Calculated properties

compound & symmetry & theory & remark & Curie–Weiss temperature [K] & experiment \\
\hline
NaNiGaF6 & P42nm, No. 102 & r2SCAN+U & - & -2.5 & - \\
Rb2WBr6 & C2/m, No. 12 & r2SCAN+U+rVV10 & - & -9.2 & - \\
Li6OsO6 & R-3, No. 148 & r2SCAN meta-GGA & - & 95 & - \\
Tl2Zn3TcF12 & R-3m, No. 166 & r2SCAN meta-GGA & - & -0.63 & - \\
Cd5MnCl12 & C2/m & r2SCAN+U+rVV10 & - & -1.3 & - \\
V2PTe2 & R-3m & r2SCAN meta-GGA & - & -156 & - \\
Ti2FeGa2 & I41/amd, No. 141 & r2SCAN meta-GGA & - & 18 & - \\
Ba2YWO6 & P42/m, No. 84 & r2SCAN+U & - & 16 & - \\
La4ScZn5 & P4/mmm, No. 123 & r2SCAN meta-GGA & - & 46 & - \\
NaRhF5 & C2/c & r2SCAN meta-GGA & - & -7.5 & - \\
Na4Sc3CrTe8 & R-3m & r2SCAN+rVV10 & - & -59 & - \\
CaCu3O4 & Cmmm, No. 65 & r2SCAN meta-GGA & - & -198 & - \\
MnV2Se4 & C2/m, No. 12 & r2SCAN meta-GGA & - & 157 & - \\
RbMnBr3 & P63/mmc, No. 194 & r2SCAN+U+rVV10 & - & -117 & - \\
SrCr2(P2O7)2 & P-1, No. 2 & r2SCAN+U & - & 1.5 & - \\
GdScO3 & P63/mmc, No. 194 & r2SCAN meta-GGA & - & -23 & GdScO3 (Pnma): Curie-Weiss temperature -6 K (approximate, Curie-Weiss fit 1.2-80 K, magnetic susceptibility) \\
GdPSe2S2 & P-1, No. 2 & r2SCAN+rVV10 & Some of its fitted couplings may be false, so none of these values can be relied on & -1.3 & - \\